Q: What does DFT (r2SCAN) give for Ti$_{4}$GeBi$_{2}$ [I4/mcm, No. 140]?
A: The electric field gradient V$_{zz}$ at Ti is 1.85 ×10²¹ V/m², the η$_{Q}$(Ti) is 0.16, the abs(C$_{Q}$) for Ti is 11.1 MHz, the frequency of the uppermost Ti NQR line is 2.36 MHz, the electric field gradient V$_{zz}$ at Ge is 10.8 ×10²¹ V/m² and the η$_{Q}$(Ge) is 0.00.

Q: What does DFT (r2SCAN) give for RbLiHgF6 [P312]?
A: The net spin moment is 0.22 μB/atom.

Q: What does r²SCAN + SOC give for TaON [I41md]?
A: The undoped electrical conductivity over relaxation time along the a axis at 900 K is 4.7e-05 ×10¹⁸ per Ω m s and the intrinsic c-axis conductivity normalised by the relaxation time τ at 900 K is 1.1e-05 ×10¹⁸ per Ω m s.

Task: estimate the HSE06 + SOC result for electrons as charge carriers in Sn$_{2}$Ag$_{3}$Ge$_{3}$P$_{6}$ [I$\bar{4}$3m, No. 217].
Answer: Seebeck coefficient S at T = 900 K and doping concentration 1e+18 cm⁻³ -99 uV/K, Seebeck coefficient S at T = 900 K and doping concentration 1e+19 cm⁻³ -200 uV/K, Seebeck coefficient S at T = 900 K and doping concentration 1e+20 cm⁻³ -234 uV/K and Seebeck coefficient S at T = 900 K and doping concentration 1e+21 cm⁻³ -94 uV/K

Q: What does r²SCAN+rVV10 give for HgK$_{4}$As$_{2}$ [R$\bar{3}$m, No. 166] (calculated at 300 K)?
A: The lattice thermal conductivity is 1.2 W m-1 K-1, the isotopically pure lattice thermal conductivity is 1.2 W m-1 K-1, the lattice thermal conductivity including grain-boundary scattering (100 nm grains) is 0.87 W m-1 K-1, the lattice component of thermal diffusivity is 1.1 mm²/s, the isochoric heat capacity Cv is 1.09 MJ/(m³ K) and the anharmonic phonon line width in % of frequency (heat-capacity-weighted average) is 3.6.

Q: What does DFT (r2SCAN) give for BaH2SiP4O14 [P-1] (at 600 K)?
A: The lattice thermal conductivity is 1.8 W m-1 K-1, the isotopically pure lattice thermal conductivity is 1.8 W m-1 K-1, the lattice component of thermal diffusivity is 0.62 mm²/s and the isochoric heat capacity Cv is 2.85 MJ/(m³ K).

Q: What does r²SCAN shifted to the HSE06 gap + SOC give for InAtBr [Cm, No. 8]?
A: The computed offset of the absorption onset above the band gap is 0.32 eV, the lowest photon energy with direct absorption coefficient α$_{dir}$ ≥ 10 μm⁻¹ is 2.73 eV, the direct contribution to the absorption coefficient at 589 nm is 0.00 per μm and the theoretical maximum power conversion efficiency of a 0.5 μm thick solar cell from direct absorption is 7.9 %.

Q: What does DFT (r2SCAN) give for SmKF$_{4}$ [Pnma, No. 62] (calculated at 300 K)?
A: The frequency ω at which the normalized cumulative κ$_{L}$ reaches 50% is 54 cm⁻¹ and the frequency ω at which the normalized cumulative κ$_{L}$ reaches 90% is 143 cm⁻¹.

Task: estimate the r²SCAN + SOC result for electrons as charge carriers in AlCoMnTa [F$\bar{4}$3m, No. 216] (remark: The undoped crystal's own electrons and holes change the coefficient by 10 μV/K or more up to 10¹⁹ per cm³ at 600 K and up to 10²⁰ at 900 K, and the second set's often at heavier doping and lower temperature too. Those values, of which some even have their sign reversed, hang on the gap, and on giving electrons and holes the same relaxation time. HSE06 gives these bands a gap of 1.33 eV).
Answer: peak thermoelectric power factor per relaxation time at room temperature 44 ×10¹⁰ W/(m K² s), peak thermoelectric power factor per relaxation time at 600 K 93 ×10¹⁰ W/(m K² s) and peak thermoelectric power factor per relaxation time at 900 K 120 ×10¹⁰ W/(m K² s)

Task: estimate the DFT (r2SCAN) result for Au$_{4}$Y$_{3}$Ge$_{4}$ [Immm, No. 71].
Answer: electron occupation of the 4p subshell per germanium atom 3.2 and occupied Ge 4p band centre relative to E$_{F}$ -3.49 eV

Q: What does r²SCAN+rVV10 give for the (11$\bar{3}$) CdMgTe$_{2}$ surface [Cm, No. 8] (top layer CdMgTe2, then CdMgTe2)?
A: The γ$_{avg}$ is 0.42 J m-2 and the average tensile surface stress (τ$_{11}$ + τ$_{22}$)/2 is 0.3 N/m.

Q: What does r²SCAN+rVV10 give for Rb2Th2S5 [Cmce]?
A: The maximum phonon frequency is 338 cm⁻¹, the ⟨ω$_{ph}$⟩ is 158 cm⁻¹, the first-moment Debye temperature is 304 K, the largest phonon band gap is 15 cm⁻¹, the vibrational zero-point energy is 29.4 meV per atom and the heat capacity per unit mass at constant volume and 298 K is 0.266 J g⁻¹ K⁻¹.

Task: estimate the DFT (r2SCAN) result for 119Sn Mössbauer spectroscopy of Sn$_{3}$Au$_{2}$Y$_{2}$ [Cmcm, No. 63].
Answer: site-averaged isomer shift δ$_{IS}$ (CaSnO$_{3}$ or SnO$_{2}$ reference) 2.12 mm/s

Q: What does MACE-MPA-0+D3(BJ) (machine-learned potential) give for ZnCaAsI [R$\bar{3}$m, No. 166]?
A: The single-crystal elastic constant C44 is 10.43 GPa and the ν$_{VRH}$ is 0.243.

Task: estimate the r²SCAN shifted to the HSE06 gap result for ZrTlRb$_{2}$OF$_{5}$ [I4mm, No. 107].
Answer: lowest photon energy with direct absorption coefficient α$_{dir}$ ≥ 1 μm⁻¹ 5.32 eV, computed offset of the absorption onset above the band gap 0.08 eV, lowest photon energy with direct absorption coefficient α$_{dir}$ ≥ 10 μm⁻¹ 5.66 eV, direct contribution to the absorption coefficient at 589 nm 0.00 per μm and theoretical maximum power conversion efficiency of a 0.5 μm thick solar cell from direct absorption 0.0 %

Task: estimate the DFT (r2SCAN) result for hexagonal Laves phase Mg$_{2}$Ca.
Answer: length of lattice vector a 6.234 Å and cell parameter along the c axis 10.020 Å
As measured, it has a = 6.22, c = 10.1 Å (MgZn2 type (C14)).

Task: estimate the r²SCAN+U result for FeMnO$_{3}$ [Ibca, No. 73].
Answer: bulk modulus B$_{0}$ 185 GPa

Task: estimate the r²SCAN with HSE06 band edges result for Ni$_\text{Zr}$ in ZrMgN$_{2}$ [R$\bar{3}$m, No. 166] (remark: further charges may be stable).
Answer: ZPL energy for electron capture by the -1 charge state 1.09 eV, reorganisation energy λ for electron capture by a centre of charge -1 0.66 eV, ⟨ħω⟩ (e⁻ capture, initial q = -1) 58 meV, lower bound on the Huang–Rhys factor S for electron capture in charge state -1 11.4 and classical barrier for electron capture by multiphonon emission at a center of charge -1 0.07 eV

Q: What does r²SCAN with HSE06 band edges give for Mg$_\text{Cu}$ in Ga$_{3}$CuAs$_{2}$Se$_{2}$ [P$\bar{4}$m2, No. 115] (under the most favorable growth conditions for the defect)?
A: The ΔE$_{f}$(q = +1) with the Fermi energy at the VBM is -0.21 eV and the ΔE$_{f}$(q = 0) with the Fermi energy at the VBM is 0.76 eV.

Q: What does DFT (r2SCAN) give for NiSb on a GaN (0001) substrate?
A: The areal energy density of the interface is 1.52 J m-2.

Task: estimate the PBE0 result for antifluorite lithium telluride [Fm$\bar{3}$m, No. 225].
Answer: length of lattice vector a 6.487 Å
As measured, it has a = 6.517 Å (antifluorite).

Q: What does DFT (r2SCAN) give for Pt$_{6}$Ni$_{5}$Co [Immm, No. 71]?
A: The N(E$_{F}$) including spin-orbit coupling is 0.94 per eV per atom and the cohesive energy with SOC is 4.99 eV per atom.

Q: What does DFT (r2SCAN) give for DyScO2Se [P21/m]?
A: The hole eff. mass (b direction) is 0.31 m_e, the hole effective mass at 8° from [101] is 1.9 m_e and the hole effective mass at 17° from [10$\bar{1}$] is 13 m_e.

Q: What does r²SCAN+rVV10 give for cesium tetrachlorocuprate (Cs$_{2}$CuCl$_{4}$) [Pnma, No. 62]?
A: The first moment of the normalized cesium partial phonon density of states is 54 cm⁻¹, the first moment of the normalized copper partial phonon density of states is 159 cm⁻¹ and the first moment of the normalized chlorine partial phonon density of states is 143 cm⁻¹.